- niobium diantimonide [C2/m, no. 12]: HSE06 cell volume 268.2 Å³, number of atoms in the cell 12
- Ba1 Hg1 Sn1 [Pnma, no. 62]: r2SCAN cell volume 380.5 Å³, number of atoms in the cell 12, volume per atom 31.71 Å³
- La2 O6 Sn1 Zn1 [R-3, no. 148]: r2SCAN cell volume (hexagonal axes, Z = 3) 391.2 Å³
- LuSbO4 [P21/c]: PBE cell volume 157.6 Å³, number of formula units Z 2